{"compound": "Y3ZnS", "space_group": "Pnma", "method": "r2SCAN+rVV10", "E_hull [meV atom⁻¹]": 50, "cohesive energy [eV/atom]": 4.61, "ρ [g/cc]": 4.88}